Calculations on SnGaBr3 (space group R3c, No. 161) with r2SCAN+rVV10 shifted to the HSE06 gap yield a refractive index at long wavelengths of 2.25, an electronic permittivity of 5.05, a refractive index at 589 nm of 2.38, a birefringence at long wavelengths of 0.055, a birefringence at 589 nm of 0.066 and a Abbe number of 12.
With r2SCAN+rVV10 shifted to the HSE06 gap, we obtain for C13H12ClNO2 (space group P-1, No. 2) a refractive index at long wavelengths of 1.83, an electronic permittivity of 3.34, a refractive index at 589 nm of 1.89, a birefringence at long wavelengths of 0.501, a birefringence at 589 nm of 0.599 and a Abbe number of 16.
With r2SCAN+rVV10 shifted to the HSE06 gap, we obtain for Hg2K3Cl7 (space group I4/mmm, No. 139) a refractive index at long wavelengths of 1.82, an electronic permittivity of 3.32, a refractive index at 589 nm of 1.90, a birefringence at long wavelengths of 0.001, a birefringence at 589 nm of 0.005 and an onset of direct absorption at 1 per μm of 3.07 eV.
Calculations on Np3YTl4Se8 (space group R-3m, No. 166) with r2SCAN+rVV10 shifted to the HSE06 gap yield a refractive index at long wavelengths of 2.79, an electronic permittivity of 7.81, a refractive index at 589 nm of 3.57, a birefringence at long wavelengths of 0.152, a birefringence at 589 nm of 0.902 and an onset of direct absorption at 1 per μm of 1.81 eV.
Calculations on C22H18N2O4 (space group P-1, No. 2) with r2SCAN+rVV10 shifted to the HSE06 gap yield a refractive index at long wavelengths of 1.85, an electronic permittivity of 3.41, a refractive index at 589 nm of 1.92, a birefringence at long wavelengths of 0.557, a birefringence at 589 nm of 0.648 and a Abbe number of 15.
Calculations on Al2WO6 (space group P42/mnm) with r2SCAN shifted to the HSE06 gap yield a refractive index at long wavelengths of 2.13, an electronic permittivity of 4.52, a refractive index at 589 nm of 2.19, a birefringence at long wavelengths of 0.122, a birefringence at 589 nm of 0.130 and a Abbe number of 22.
With r2SCAN shifted to the HSE06 gap, we obtain for PaCa2Na3S6 (space group C2/m, No. 12) a refractive index at long wavelengths of 2.13, an electronic permittivity of 4.56, a refractive index at 589 nm of 2.23, a birefringence at long wavelengths of 0.067, a birefringence at 589 nm of 0.080 and a Abbe number of 16.
With r2SCAN shifted to the HSE06 gap + spin-orbit coupling, we obtain for AuFrPo (space group Pmma, No. 51) a refractive index at long wavelengths of 2.75, an electronic permittivity of 7.55, a refractive index at 589 nm of 3.50, a birefringence at long wavelengths of 0.804, a birefringence at 589 nm of 1.771 and an onset of direct absorption at 1 per μm of 1.33 eV.
Calculations on PaSe2O6F (space group C2/c, No. 15) with r2SCAN shifted to the HSE06 gap yield a refractive index at long wavelengths of 1.89, an electronic permittivity of 3.57, a refractive index at 589 nm of 1.94, a birefringence at long wavelengths of 0.093, a birefringence at 589 nm of 0.106 and a Abbe number of 26.
With r2SCAN+rVV10 shifted to the HSE06 gap, we obtain for K2HgPt(CN)6·2H2O (space group P2_1/c, No. 14) a refractive index at long wavelengths of 1.73, an electronic permittivity of 2.99, a refractive index at 589 nm of 1.77, a birefringence at long wavelengths of 0.186, a birefringence at 589 nm of 0.171 and a Abbe number of 23.
With r2SCAN+rVV10 shifted to the HSE06 gap, we obtain for SnIn2Te4 (space group P-42m, No. 111) a refractive index at long wavelengths of 3.18, an electronic permittivity of 10.1, a refractive index at 589 nm of 3.37, a birefringence at long wavelengths of 0.118, a birefringence at 589 nm of 0.646 and an onset of direct absorption at 1 per μm of 1.23 eV.
Calculations on C17H13BF2N2O (space group P-1, No. 2) with r2SCAN+rVV10 shifted to the HSE06 gap yield a refractive index at long wavelengths of 1.97, an electronic permittivity of 3.86, a refractive index at 589 nm of 2.26, a birefringence at long wavelengths of 0.863, a birefringence at 589 nm of 1.463 and an onset of direct absorption at 1 per μm of 2.51 eV.
Calculations on Ca3AlN3 (space group Cmcm) with r2SCAN shifted to the HSE06 gap yield a refractive index at long wavelengths of 2.41, an electronic permittivity of 5.82, a refractive index at 589 nm of 2.72, a birefringence at long wavelengths of 0.260, a birefringence at 589 nm of 0.629 and an onset of direct absorption at 1 per μm of 1.35 eV.
Calculations on C16H16BClFeO3 (space group P-1, No. 2) with r2SCAN+rVV10 shifted to the HSE06 gap yield a refractive index at long wavelengths of 1.75, an electronic permittivity of 3.05, a refractive index at 589 nm of 1.78, a birefringence at long wavelengths of 0.122, a birefringence at 589 nm of 0.142 and a Abbe number of 30.
With r2SCAN shifted to the HSE06 gap, we obtain for Ga9K2Cs (space group I-4m2, No. 119) a refractive index at long wavelengths of 5.10, an electronic permittivity of 26.0, a refractive index at 589 nm of 5.13, a birefringence at long wavelengths of 0.408, a birefringence at 589 nm of 2.196 and an onset of direct absorption at 1 per μm of 0.61 eV.
Calculations on MoAlInO6 (space group P4_2nm, No. 102) with r2SCAN shifted to the HSE06 gap yield a refractive index at long wavelengths of 2.33, an electronic permittivity of 5.42, a refractive index at 589 nm of 2.47, a birefringence at long wavelengths of 0.006, a birefringence at 589 nm of 0.027 and an onset of direct absorption at 1 per μm of 3.18 eV.
Calculations on Bi2BeCs4 (space group R-3m, No. 166) with r2SCAN shifted to the HSE06 gap + spin-orbit coupling yield a refractive index at long wavelengths of 2.42, an electronic permittivity of 5.87, a refractive index at 589 nm of 2.96, a birefringence at long wavelengths of 0.374, a birefringence at 589 nm of 0.815 and an onset of direct absorption at 1 per μm of 1.51 eV.
Calculations on Rb2NaEuCl6 (space group Fm-3m) with r2SCAN+rVV10 shifted to the HSE06 gap yield a refractive index at long wavelengths of 1.64, an electronic permittivity of 2.68, a refractive index at 589 nm of 1.69, an onset of direct absorption at 1 per μm of 2.67 eV and a calculated onset above band gap of 0.09 eV.
With r2SCAN+U+rVV10 shifted to the HSE06 gap, we obtain for WCdF6 (space group C2/m, No. 12) a refractive index at long wavelengths of 1.63, an electronic permittivity of 2.66, a refractive index at 589 nm of 1.66, a birefringence at long wavelengths of 0.090, a birefringence at 589 nm of 0.103 and an onset of direct absorption at 1 per μm of 2.56 eV.
With r2SCAN+rVV10 shifted to the HSE06 gap, we obtain for C10H6Cl3NO2S (space group P-1, No. 2) a refractive index at long wavelengths of 2.05, an electronic permittivity of 4.22, a refractive index at 589 nm of 2.56, a birefringence at long wavelengths of 0.901, a birefringence at 589 nm of 1.777 and an onset of direct absorption at 1 per μm of 2.15 eV.
With r2SCAN+U shifted to the HSE06 gap, we obtain for PtNiBa2O6 (space group P-3m1, No. 164) a refractive index at long wavelengths of 2.31, an electronic permittivity of 5.34, a refractive index at 589 nm of 2.50, a birefringence at long wavelengths of 0.273, a birefringence at 589 nm of 0.276 and an onset of direct absorption at 1 per μm of 2.53 eV.
Calculations on SnZrSr2O6 (space group P2_1/c, No. 14) with r2SCAN shifted to the HSE06 gap yield a refractive index at long wavelengths of 1.93, an electronic permittivity of 3.73, a refractive index at 589 nm of 1.96, a birefringence at long wavelengths of 0.009, a birefringence at 589 nm of 0.010 and a Abbe number of 44.
Calculations on C22H16CoN14S2 (space group P-1, No. 2) with r2SCAN+rVV10 shifted to the HSE06 gap yield a refractive index at long wavelengths of 1.79, an electronic permittivity of 3.20, a refractive index at 589 nm of 1.82, a birefringence at long wavelengths of 0.295, a birefringence at 589 nm of 0.319 and a Abbe number of 32.
With r2SCAN shifted to the HSE06 gap, we obtain for Mo2AgLaO8 (space group I-4, No. 82) a refractive index at long wavelengths of 2.15, an electronic permittivity of 4.63, a refractive index at 589 nm of 2.22, a birefringence at long wavelengths of 0.059, a birefringence at 589 nm of 0.068 and a Abbe number of 24.